Computed values

r2SCAN meta-GGA predicts that a random alloy of Ga0.9In0.1TaO4 [P2/c] has a cell volume per atom of 10.8 Å^3/atom. r²SCAN+D3(BJ) gives germanium disulfide [P42/nmc, No. 137] an elastic stiffness coefficient c44 of 4.45 GPa. r2SCAN meta-GGA gives YNb3O6 [Cm, No. 8] a cell volume per atom of 13.2 Å^3/atom. r2SCAN meta-GGA predicts that PuGeF7 [P21, No. 4] has a cell volume per atom of 14.4 Å^3/atom. As measured, La2S3 (γ, Th3P4-defect structure, I-43d) has an electronic permittivity of 7 and a refractive index of 2.8 (at 550 nm). r2SCAN meta-GGA predicts that lanthanum sesquisulfide [Fddd, No. 70] has a lowest q = 0 optical phonon frequency ν_opt (minus sign if imaginary) of 31.64 1/cm, a one-third of the trace of the high-frequency dielectric tensor of 4.933 and a n∞ (orientational average) of 2.221. r²SCAN+U predicts that NiInF6 [P-1] has a Ni atomic magnetic moment μ(Ni) of 0.94 μB. GGA-PBEsol predicts that ordered BaPdTe0.75Se0.25 [Imm2, No. 44] ((010) biaxial strain, ε = +3%) has a DOS near EF (about ±0.4 eV) of 0.062 states/eV per atom, a strain energy per atom of 21.41 meV atom⁻¹ and an average of the two in-plane principal stresses (tension taken as positive) of 4.013 GPa. r²SCAN with HSE06 band edges gives a vacancy on the magnesium sublattice (V_Mg) in olivine-type Mg2SiSe4 (Wyckoff position 4c at (0.23, 0.25, 0.49)) (remark: further charges may be stable) a transition level ε(2+/0) measured from the VBM of 0.27 eV, a transition level ε(2+/0) measured down from the CBM of 2.80 eV, a transition level ε(-/2-) measured from the VBM of 1.09 eV and a transition level ε(-/2-) measured down from the CBM of 1.98 eV.